[r2SCAN+rVV10] PuHCl6 (space group No. 15): spin splitting between the valence band edges = 0.20 eV, spin splitting between the conduction band edges = 0.70 eV
[optB88-vdW] iridium indium bismuth oxide (IrIn2BiO8) (space group No. 65), (010) face, 10.4 Å film (remark: not the ground state; doubtful: it includes the strain energy of another functional's geometry): surface energy σ = 0.7 J/m2
[r2SCAN+rVV10] yttrium tungsten copper oxide (YW4Cu3O12) (space group No. 204): average volume per atom = 11 Å3/atom
[HSE06] sodium yttrium fluoride (Na2YF6) (space group No. 189): max abs(m) in F atomic spheres = 0.23 Bohr magnetons
[r2SCAN] strontium aluminum arsenide (Sr3Al2As4) (space group No. 15): temperature derivative of the valence band maximum energy at 300 K without thermal expansion = 0.10 meV/K, fixed-lattice zero-point renormalisation of the valence band edge = 33 meV, VBM renormalization at 300 K without thermal expansion = 52 meV
[r2SCAN+rVV10 with HSE06 band edges] SiSe2 (space group No. 14), silicon on the selenium site, site 4e at 0.16 0.03 0.2: unpaired-electron count n_unp at a net charge of +1 = 1, unpaired-electron count n_unp at a net charge of 0 = 0.00, unpaired-electron count n_unp at a net charge of -1 = 1, unpaired-electron count n_unp at a net charge of -2 = 0.00
[r2SCAN] silver indium tin sulfide (AgInSnS4) (space group No. 74): occupied Sn 5s band centre relative to the VBM = -7.82 eV, number of electrons in occupied 5p states per Sn atom = 1.9, number of electrons in occupied 3p states per S atom = 4.7, occupied S 3p band centre relative to the VBM = -2.53 eV
[HSE06] sodium mercury iridium oxide (Na3Hg2IrO6) (space group No. 12): max abs(m) in Ir atomic spheres = 0.93 Bohr magnetons, max abs(m) in O atomic spheres = 0.10 Bohr magnetons
[TASK] Al5P2AsSb2 (space group Imm2), (100) surface, 6.1 Å film: surface ionisation energy = 5.4 eV
[PBEsol0+SOC] ordered GeS0.4Se0.4Te0.2 (space group No. 160), neutral selenium on the sulfur site (site 1 of 2), 40-atom cell: calculated largest Eg near the Fermi energy = 0.802 eV, calculated gap between the highest occupied and lowest unoccupied levels = 0.802 eV
[r2SCAN with spin–orbit coupling] Y3Au3Sb4 (space group I-43d) (remark: The undoped crystal's own electrons and holes change the coefficient by 10 μV/K or more up to 10¹⁸ per cm³ at 600 K and up to 10¹⁹ at 900 K, and the second set's often at heavier doping and lower temperature too. Those values, of which some even have their sign reversed, hang on the gap, and on giving electrons and holes the same relaxation time. r2SCAN usually makes a gap too narrow. HSE06 gives these bands a gap of 0.86 eV): intrinsic thermopower at 600 K with a scattering rate proportional to the density of states = -579 μV/K, intrinsic thermopower at 900 K with a scattering rate proportional to the density of states = -392 μV/K
[HSE06 with spin–orbit coupling] calcium scandium selenide (CaSc2Se4) (space group No. 10), negative charge carriers (e⁻): maximum S²σ/τ at 300 K for abs(S) ≥ 100 μV/K = 6.8 ×10¹⁰ W/(m K² s)